At the r²SCAN level, Mg₂ZrPt₃ [P4/mmm] shows an average QTAIM atomic volume of Mg of 5.1 Å3, an average QTAIM atomic volume of Zr of 13.0 Å3 and an average QTAIM atomic volume of Pt of 25.0 Å3. According to r²SCAN, Ba2Au3Al4Si [P-4m2] has an average QTAIM atomic volume of Ba of 25.0 Å3, an average QTAIM atomic volume of Au of 33.9 Å3, an average QTAIM atomic volume of Al of 11.1 Å3 and an average QTAIM atomic volume of Si of 27.5 Å3.